Simulation summary

* N-phase NaNbO3: r2SCANh net spin moment 0.00 Bohr magnetons per atom
* Mn2FeRh3Si2 (#160): DFT-r2SCAN net spin moment 1.14 Bohr magnetons per atom
* Fe3Rh (#221): DFT-r2SCAN net spin moment 2.48 Bohr magnetons per atom [measured: Fe0.75Rh0.25 (alloy): saturation moment per atom 2.39 μB (0 K)]
* GeVCl4 (#24): r2SCAN+U net spin moment 0.00 Bohr magnetons per atom